First-principles data

Within PET-OMAD-S (machine-learned potential), WRuSi2 (P-6m2) is found to have a unit cell volume (4 atoms) of 56.60 Å³.

Nb4Ta3Mo2 (P-3m1) was studied in HSE06, where its volume of the unit cell (Z = 1) equals 155.3 Å³.

Within LDA, ordered Ge0.5Si0.5C (P-6m2) is found to have a volume of the conventional unit cell (4 atoms) of 57.63 Å³.

Lu2VMnC3 (Cm) was studied in PBEsol, where its cell volume equals 174.4 Å³ and its number of atoms in the cell equals 14.

MgZrPt4Ga2 (Amm2) was studied in r²SCAN, where its unit cell volume (Z = 2) equals 263.7 Å³ and its volume per atom equals 16.48 Å³.

Pb4SnTe5 (R-3m) was studied in r²SCAN, where its unit-cell volume (hexagonal axes) equals 1031 Å³ and its number of formula units Z equals 3.

Ti5GeO12 (I-4m2) was studied in r²SCAN+U, where its volume of the unit cell equals 407.9 Å³, its number of formula units Z equals 2 and its volume per atom equals 11.33 Å³.

Pd3Pt3GeSi2 (P-6) was studied in r²SCAN, where its cell volume V equals 132.5 Å³, its number of atoms in the cell equals 9 and its volume per atom equals 14.72 Å³.